r²SCAN+rVV10 gives tetragonal CuAl2(110) on top of monoclinic Nb2O5(100) a shortest nearest-neighbor distance across the interface of 1.77 angstrom and an interface dipole Δ of -0.456 eV.